Simulation summary

Formula; Symmetry; Theory; Result
orthorhombic Ni6Ti2HfMg3; No. 65; MACE-MPA-0 (machine-learned potential); "unit cell volume (24 atoms) 357.6 Å³; volume per atom 14.90 Å³"
orthorhombic Pb3SnSe2Te2; No. 42; r²SCAN; unit cell volume (32 atoms) 1040 Å³
AlB2-type HfB2; P6/mmm; optB88-vdW; "unit cell volume 29.80 Å³; number of formula units Z 1"
rhombohedral TlScK2I6; No. 146; PBEsol; cell volume (hexagonal axes, Z = 6) 2574 Å³
tetragonal SnPdTe2; No. 122; r2SCAN+rVV10; cell volume (16 atoms) 402.6 Å³
orthorhombic FeSO4; No. 62; B3LYP; unit cell volume (Z = 4) 297.6 Å³
HfNbN2; P-6m2; PBE; "unit cell volume (4 atoms) 44.93 Å³; volume per atom 11.23 Å³"
monoclinic Nb6C2ON3; No. 8; SevenNet-l3i5 (machine-learned potential); "volume of the conventional unit cell 284.8 Å³; number of formula units Z 2"
tetragonal BaSe2; No. 139; MACE-MPA-0+D3(BJ) (machine-learned potential); "conventional cell volume 203.1 Å³; number of atoms in the cell 6; volume per atom 33.85 Å³"
trigonal SnInAuPt3; No. 156; SevenNet-l3i5 (machine-learned potential); unit cell volume (Z = 1) 107.6 Å³
rhombohedral In4GaP4Bi; No. 160; r²SCAN; "cell volume (hexagonal axes) 805.1 Å³; number of atoms in the cell 30"
monoclinic TcMnCa2O6; No. 11; r2SCAN+U; "cell volume (20 atoms) 221.2 Å³; volume per atom 11.06 Å³"
trigonal Mo2ScCsO8; No. 164; r²SCAN; "conventional cell volume 238.6 Å³; number of atoms in the cell 12"
trigonal GaMnNaF6; No. 163; PBE+U; unit cell volume (18 atoms) 230.8 Å³
trigonal ZnCd3STe3; No. 156; PBEsol; "unit cell volume 240.6 Å³; number of formula units Z 1"
SbAs3TeS5; P21; r2SCAN+D4; "unit cell volume 530.2 Å³; number of atoms in the cell 20"